Calculated properties

1. LiY2Ge in Fm-3m: DFT-r2SCAN crystal density 4.78 g/cm^3, cohesion energy 3.89 eV per atom, density of states at the Fermi level 0.60 per eV per atom
2. SbSe$_2$Th in P-3m1, #164: r2SCAN+rVV10 formation energy per atom -1.4 eV per atom